| Crystal | Symmetry | Theory | Remark | Result |
|---|---|---|---|---|
| Ga4SeS3 | Cm | r2SCAN+rVV10+SOC | - | conventional cell volume 358.5 Å³; number of formula units Z 2 |
| h-W2N3 | - | vdW-DF-cx | - | conventional cell volume (10 atoms) 111.6 Å³ |
| wurtzite InSb | - | GGA-PBE | - | conventional cell volume 147.7 Å³; number of atoms in the cell 4 |
| GeSe2 | P-3m1 | optB88-vdW | - | conventional cell volume (Z = 1) 71.89 Å³ |
| Sn2Te3 | R-3m | SCAN+rVV10 | - | conventional cell volume (hexagonal axes, Z = 3) 472.5 Å³ |
| CaScIr5P2 | P4/mmm | GGA-PBEsol | - | conventional cell volume 137.2 Å³; number of formula units Z 1 |
| NaAg2Cl3 | I4/mmm | HSE | - | conventional cell volume (Z = 2) 265.9 Å³ |
| Fe6CoRh5 | Immm | r²SCAN | - | conventional cell volume 314.4 Å³; number of atoms in the cell 24 |
| Al4NbGa3 | I4/mmm | GGA-PBEsol | - | conventional cell volume 261.7 Å³; number of atoms in the cell 16 |
| BaPd3Tl2 | P6mm | r²SCAN | - | conventional cell volume 137.0 Å³; number of formula units Z 1 |
| Nb2Pt | P4/nmm | MS-PBEl | - | conventional cell volume 101.9 Å³; number of atoms in the cell 6; volume per atom 16.99 Å³ |
| HoPt3 | Pm-3m | OFR2 | - | conventional cell volume 66.72 Å³; number of formula units Z 1 |
| NbBi4 | P4/mcc | r2SCAN+rVV10 | - | conventional cell volume (10 atoms) 299.7 Å³ |
| SnGeSi2O8 | Immm | GGA-PBE | - | conventional cell volume 231.1 Å³; number of formula units Z 2 |
| NiSnSbAs | P-1 | r²SCAN | - | conventional cell volume (16 atoms) 348.3 Å³ |
| NaBa2AlO4 | P213 | r²SCAN | - | conventional cell volume 551.7 Å³; number of atoms in the cell 32 |
| Ho2Ni3Si5 | Ibam | r²SCAN | - | conventional cell volume 587.6 Å³; number of atoms in the cell 40 |
| BeMg3Hg3Se7 | R3m | DFT-LDA | - | conventional cell volume (hexagonal axes, 42 atoms) 1064 Å³ |
| Sr14Sn3As12 | R3 | r2SCAN+rVV10 | - | conventional cell volume (hexagonal axes) 2550 Å³; number of atoms in the cell 87 |
| K3SiH7 | P4/mbm | r²SCAN | - | conventional cell volume (Z = 2) 304.4 Å³; volume per atom 13.84 Å³ |
| AgGeBi | P3m1 | HSE | doubtful: the cell's symmetry or starting geometry may have kept it from a lower structure | conventional cell volume 70.48 Å³; number of formula units Z 1 |
| KCuS | Cmcm | DFT-LDA | - | conventional cell volume (Z = 4) 339.7 Å³ |
| Sc3Al | P63/mmc | GGA-PBEsol | - | conventional cell volume 167.5 Å³; number of atoms in the cell 8 |
| ThPtBiH | F-43m | r2SCAN+rVV10 | - | conventional cell volume (Z = 4) 317.9 Å³; volume per atom 19.87 Å³ |